{"compound": "Bi2CaO4", "space_group": "C2/m", "method": "r2SCAN meta-GGA", "electron effective mass m* [m0]": 0.51}
{"compound": "CuGa3P2Se2", "space_group": "P-4m2", "method": "HLE17", "electron effective mass m* [m0]": 0.12}
{"compound": "α-NaFeO2-type BiKS2", "method": "r2SCAN+rVV10", "electron effective mass m* [m0]": 0.29}
{"compound": "TlNiAlF6", "space_group": "P312", "method": "mBJ", "electron effective mass m* [m0]": 6.01}
{"compound": "AsCsMg", "space_group": "C2/m", "method": "r2SCAN meta-GGA", "electron effective mass m* [m0]": 0.18}
{"compound": "C4H16B5NO11", "space_group": "P1", "system": "-0.75% equibiaxial strain in (001)", "method": "rVV10", "remark": "doubtful: the cell isn't fully relaxed", "electron effective mass m* [m0]": 0.72}
{"compound": "C2H7N3O2", "space_group": "P-1", "system": "at 2 GPa", "method": "HISS", "electron effective mass m* [m0]": 2.73}
{"compound": "Ag2S2SiTe2Zn", "space_group": "Pm", "method": "r2SCAN meta-GGA", "remark": "doubtful: the gap is so narrow that the bands may be inverted", "electron effective mass m* [m0]": 0.17}